[HSE06] Cl as an interstitial at the interface of PtSi(110) on Si(111), 1.3×10¹⁴ per cm² (remark: another sort of site lies lower; a lone dopant may differ; an idealized interface; the same calculation in r2SCAN failed its lab check): segregation energy (from the interior of Si) = -2.58 eV, segregation energy (from the interior of PtSi) = -5.50 eV, partition energy (inside PtSi less inside Si) = 2.92 eV, shift of the electron barrier (doped less clean) = 0.00 eV
[r2SCAN] Ge(001)/NiGe(212) heterointerface with Sb atoms occupying Ge sites, areal density 1.55 × 10¹⁴ cm⁻² (remark: the contact is strongly strained; the reference site may not be converged; an idealized interface; this method failed its lab check): segregation energy (from the interior of Ge) = -1.13 eV, segregation energy (from the interior of NiGe) = -0.58 eV, partition energy (inside NiGe less inside Ge) = -0.54 eV
[r2SCAN] C_Ge substitutional defect at the interface between Al(001) and Ge(001), areal density 1.55 × 10¹⁴ cm⁻² (remark: another sort of site lies lower; an idealized interface; this method failed its lab check): segregation energy (from the interior of Ge) = -0.99 eV
[HSE06] Al(001)/GaAs(001) interface with As termination and Ge on the Ga site, areal density 1.56 × 10¹⁴ cm⁻² (remark: the reference site may not be converged; an idealized interface; the same calculation in r2SCAN failed its lab check on Si and Ge): segregation energy (from the interior of GaAs) = -0.70 eV